formula  symmetry  system  functional  remark  electron effective mass m* [m₀]
C30H44P2PtS2  P-1  -  r²SCAN+rVV10  -  4.60
Cd2HgMg2Se5  Imm2  -  PBEsol+D3  -  0.11
Sr2IO5  C2  -  DFT-r2SCAN  -  2.70
Cd6MgS2Te8Zn3  P1  -  DFT-r2SCAN  -  0.12
As4Ca3Cu2Mg2  P-3m1  -  DFT-HSE06  -  0.38
AlGaNa2S3Te  P1  -  DFT-PBEsol  -  0.26
Bi2CdS4  R-3m  +0.75% uniaxial strain along [1-100]  PBEsol+D3(BJ)  -  0.17
Cl5STaTl2  I4mm  -  r²SCAN+rVV10  -  1.50
P10Si7Sr  P1  -  DFT-r2SCAN  -  0.39
CsGdSTe  P-6m2  -  r²SCAN+rVV10  -  0.60
CsGe4Li12Na3O16  I4/m  -  DFT-r2SCAN  -  0.51
Hf2S2Se4Zr  C2/m  2D slab, 2 layers  vdW-DF-C09  doubtful  0.37
AgMn6(P3O10)(P2O7)2  P21/m  -  r²SCAN+U  -  1.20
CdPb3Se3Te  R3m  -  DFT (LDA)  -  0.24
F6MoSn  C2/m  -  r²SCAN+U  -  15.00
Cl4HPu  P-1  -  r²SCAN+rVV10  -  33.00
tohdite (Al5HO8)  -  -  DFT-r2SCAN  -  0.41
O5TaU  P2221  -  r²SCAN+U  -  2.60
ZnSeO4  I-4  -  DFT-r2SCAN  -  0.58
O12Rb2RhU3  R-3m  -  DFT-r2SCAN  -  24.00
Cu2C5NH4SCl  Pc  -  DFT-r2SCAN  -  2.30
Al2LiNaTe4  I-4  -  DFT-PBEsol  doubtful  0.31
AlAuLiSc  F-43m  -  BEEF-vdW  doubtful: the gap is so narrow that the bands may be inverted  0.72
HfO4Sn  P2/c  carriers: electrons  HSE06 with spin-orbit coupling where it matters, over all directions  -  0.48
Na6OTe2  P-3m1  -  DFT-r2SCAN  -  0.25
C6H14P4O4Te2  P-1  -  DFT (LDA)  -  0.78
Al2Ga3P2Sb3  I-4m2  -  TASK  -  0.15
Zn2SiGeP3Sb  P1  -  DFT-PBEsol  doubtful  0.35
BBr17Cs4Zr6  P-421m  -  r²SCAN+rVV10  -  22.00
C4H6S4  P21/c  -  r²SCAN+rVV10  -  2.70
F6Li2RhTl  C2/c  -  DFT-r2SCAN  -  2.70
Cu2S2Se2SiZn  Fmm2  at 4 GPa  HLE16  -  0.28